Calculated properties

DFT-r2SCAN gives the (010) surface of wurtzite-stannite Cu2CdGeS4 [Pmn21] (remark: on (010), C next to Cu, H to Cu and S) a r2SCAN CH₄* dissociation barrier of 2.36 eV, a CH₄ dissociation barrier starting from the gas-phase molecule at the r2SCAN level of 2.265 eV, an adsorption energy ΔE_ads of CH₄ dissociated into neighboring fragments, calculated with r2SCAN of 2.25 eV and a r2SCAN transition-state energy for CH₄ dissociation of 2.26 eV.